Ba2Sc2P2N (I4/mmm, no. 139) / PBEsol (remark: doubtful) / unit cell volume: 360.6 Å³ / number of atoms in the cell: 14